BiSb3Se4Te2 (space group Cm) | PET-MAD-S 1.6+D3(BJ) (machine-learned potential) | unit cell volume 585.6 Å³ | number of formula units Z 2
In3AlP4 (space group No. 160) | GFN1-xTB (tight binding) | cell volume (hexagonal axes) 602.7 Å³ | number of formula units Z 3
Sn2Zn2S3Se (space group No. 156) | DFT (LDA) | volume of the unit cell 198.5 Å³ | number of formula units Z 1
Sr4TiGeO8 (space group No. 65) | MACE-MPA-0 (machine-learned potential) | cell volume V (Z = 2) 381.9 Å³
ZrOS (space group No. 115) | DFT (PBEsol) | unit-cell volume 113.6 Å³ | number of atoms in the cell 6
PtAg (space group No. 194) | EAM (force field) | unit cell volume (Z = 2) 61.45 Å³ | volume per atom 15.36 Å³
Li3FeN2 (space group No. 51) | DFT (r2SCAN) | cell volume (Z = 2) 106.6 Å³
Co3Ni3Ge2Si4 (space group Pm) | PET-OMAD-S (machine-learned potential) | cell volume 138.8 Å³ | number of formula units Z 1
Ba2NiVO6 (space group P4/mmm) | DFT (PBE) | unit cell volume (Z = 1) 128.0 Å³
CuFeP (space group No. 189) | MACE-MPA-0 (machine-learned potential) | unit cell volume (Z = 3) 105.0 Å³ | volume per atom 11.66 Å³
NbRu2In (space group I4/mmm) | optPBE-vdW | conventional cell volume (8 atoms) 130.7 Å³
CoTiVS4 (space group No. 8) | DFT (r2SCAN) | unit cell volume 229.6 Å³ | number of atoms in the cell 14
KNaTaWO6 (space group No. 166) | DFT (r2SCAN) | volume of the unit cell (hexagonal axes) 730.2 Å³ | number of formula units Z 6 | volume per atom 12.17 Å³
Ga2S3 (space group No. 36) | MACE-MPA-0+D3(BJ) (machine-learned potential) | unit cell volume (20 atoms) 400.0 Å³
LaMnSi2 (space group Cmcm) | DFT (PBE) | unit cell volume 296.9 Å³ | number of formula units Z 4
TaNbS5 (space group No. 6) | DFT (PBE) | unit cell volume 173.1 Å³ | number of atoms in the cell 7
CoNi4Pd3 (space group No. 139) | DFT (r2SCAN) | unit-cell volume 198.2 Å³ | number of atoms in the cell 16
Mg4Zn2S3Te3 (space group Cm) | vdW-DF-C09 | volume of the conventional unit cell 632.6 Å³ | number of formula units Z 2 | volume per atom 26.36 Å³
SrRuSb2 (space group No. 129) | r2SCAN+rVV10 | volume of the unit cell (Z = 2) 209.7 Å³ | volume per atom 26.21 Å³
Cu2Se3 (space group P63/mmc) | r2SCAN+rVV10 | unit cell volume (Z = 2) 180.5 Å³
Ir4Sb4TeSe3 (space group No. 146) | PET-OMAD-S (machine-learned potential) | unit cell volume (hexagonal axes) 731.6 Å³ | number of formula units Z 3 | volume per atom 20.32 Å³
B6P5N (space group No. 8) | GFN1-xTB (tight binding) | unit-cell volume (Z = 2) 259.0 Å³
Li4Pd3Ga (space group No. 71) | DFT (r2SCAN) | unit-cell volume 221.4 Å³ | number of formula units Z 2
Mn3CuN (space group No. 115) | DFT (r2SCAN) | volume of the unit cell (Z = 1) 60.38 Å³ | volume per atom 12.08 Å³